Simulation summary

We ran DFT-r2SCAN on Rh$_{4}$NbZr$_{5}$ (P4/mmm) and found that its 450 nm reflectance is 42 %, its 550 nm reflectance is 54 %, its 633 nm reflectance is 60 % and its 650 nm reflectance is 62 %.

When Mo$_{2}$ScTlO$_{8}$ (P$\bar{3}$m1) is calculated with DFT-r2SCAN, the K$_{0}$ is 38 GPa.

When La2Al2I (P63/mmc) is calculated with r2SCAN+rVV10, the lightness (L*) is 72, the CIELAB a* (+ red, − green) is 2, the CIE b* is 4 and the colour coordinate C* (CIELAB) is 5.

When CuC$_{2}$N$_{3}$ (Cmcm) is calculated with DFT-HSE06, the ε$_{∞}$ is 3.85, the refraction index is 1.96, the Δn is 0.787, the reflectance in the transparent region below the gap is 0.105 and the electronic polarizability volume is 8.86 Å³ per formula unit.

When Co$_{2}$WB$_{4}$ (Immm) is calculated with DFT-r2SCAN, the mean atoms-in-molecules (AIM) charge on W is 1.25 e, the mean atoms-in-molecules (AIM) charge on Co is 0.26 e and the mean atoms-in-molecules (AIM) charge on B is -0.44 e.

We ran r2SCAN+U on Mg3FeO4 (C2/m) and found that its density is 4.19 g/cm3 and its formation energy ΔE$_{cp}$ relative to the most competing phases is 13 meV/atom.

When Pd$_{3}$Mg (P6$_{3}$/mmc) is calculated with DFT-r2SCAN, the 450 nm reflectance is 57 %, the 550 nm reflectance is 58 %, the 633 nm reflectance is 58 % and the 650 nm reflectance is 58 %.

When Al$_{6}$Ru$_{5}$Ni (Immm) is calculated with DFT-r2SCAN, the elastic modulus c$_{44}$ is 133 GPa, the elastic modulus c$_{55}$ is 104 GPa and the elastic modulus c$_{66}$ is 127 GPa.

When the (10$\bar{1}$2) surface of RuBiSbO$_{6}$ (P$\bar{3}$1c) (2 O termination above 2 O and RuSb, from the bulk band edges) is calculated with DFT-HSE06, the conduction band minimum below the vacuum level is 4.2 eV.

We ran DFT-r2SCAN on Al$_{3}$In$_{2}$ZnY$_{3}$ (P$\bar{6}$2m) and found that its ab-plane electron-phonon resistivity at 300 K is 29.33 μΩ·cm, its phonon-limited electrical resistivity ρ$_{c}$ at 300 K is 42.51 μΩ·cm, its electron-phonon mass enhancement parameter λ is 0.363 and its electron mean free path (EMFP) at 300 K is 6.737 nm.

When Ru$_{4}$ScB$_{4}$ (I4$_{1}$/acd) is calculated with DFT-r2SCAN, the lightness (L*) is 80, the CIELAB a* (+ red, − green) is 0.00, the CIE b* is 2 and the colour coordinate C* (CIELAB) is 2.

When 1T-VSe$_{2}$ is calculated with PBEsol+DMFT, the highest long-lived on-site d-electron moment in the paramagnetic (PM) phase is 0.625 Bohr magnetons, the largest unscreened (instantaneous) d-shell local moment is 1.927 Bohr magnetons and the quasiparticle mass renormalization is 1.610.